First-principles data

## SrS2 (I4/mcm), holes
r²SCAN + spin-orbit coupling results
(S²σ/τ)_max at T = 300 K: 4.5 ×10¹⁰ W/(m K² s)
(S²σ/τ)_max at T = 600 K: 13 ×10¹⁰ W/(m K² s)
(S²σ/τ)_max at T = 900 K: 26 ×10¹⁰ W/(m K² s)

## NiPtIn4 (P4/mmm)
r2SCAN results
colour parameter L*: 77
redness (a*): 7
CIELAB b*: -6
C*ab: 9

## Mn5Cr4O12 (P-1)
r²SCAN+U results
E_form: -2.23 eV/atom

## Ag₃Ge₅P₆ (I-43m, no. 217)
HSE06 results
calculated energy band gap: 0.91 eV
experiment: band gap 0.76 eV (single crystal, p-type)

## Bi₂MgRhO₆ (P2₁/c, no. 14)
r2SCAN results
Vzz(Bi): 8.44 ×10²¹ V/m²
ηQ(Bi): 0.92
Bi quadrupolar coupling magnitude: 86.2 MHz
highest Bi NQR frequency: 13.3 MHz
Vzz(Mg): 0.66 ×10²¹ V/m²
ηQ(Mg): 0.90

## Zr₂N₂Po (P6₃/mmc, no. 194)
HSE06 results
volume per atom: 17.2 A^3/atom

## In₃AlP₄ (I-42m, no. 121)
r2SCAN results
modulus of elasticity in shear: 38 GPa
elastic modulus: 97 GPa

## K₂UPu₂Se₆ (C2/m, no. 12)
HSE06 results
calculated energy band gap: 1.84 eV

## ZnIr₂Ga (Fm-3m, no. 225)
r2SCAN results
crystallographic density Dx: 15.85 g/cm^3
average distance from each atom to its closest neighbor: 2.605 angstrom
a-axis length: 6.016 angstrom
average distance from the Ir site to its 8 nearest neighbors: 2.605 angstrom

## ZnSe (P6₃/mmc, no. 194)
r2SCAN results
average DOS within approximately ±0.2 eV of the Fermi level: 0.076 states/eV per atom
elastic constant C11: 112.5 GPa
elastic constant C12: 76.52 GPa
elastic constant C13: 51.58 GPa
elastic constant C33: 148.4 GPa
elastic constant C44: -3.03 GPa

## Ca3Ir2Ge2 (Pbcm)
r2SCAN results
volume per atom: 21.5 A^3/atom

## Y₆Rh₅Ga (Immm, no. 71)
r2SCAN results
E_form: -0.81 eV/atom

## Li₂CN₂ (I4/mmm, no. 139), (001) plane strained biaxially by +1%
PBEsol results
ε(0): 5.2

## LaCoRhAs2 (P4/nmm)
r2SCAN results
volume per atom: 17.3 A^3/atom

## Au₄GaBi₅ (C2/m, no. 12)
r²SCAN+rVV10 results
Re εr at 633 nm wavelength: -20
imaginary part of the dielectric function at 633 nm: 26

## TiSb₃(PO₄)₆ (R3, no. 146)
r²SCAN+U results
electron eff. mass (ab plane): 3.3 m_0
c-axis electron effective mass: 6.8 m_0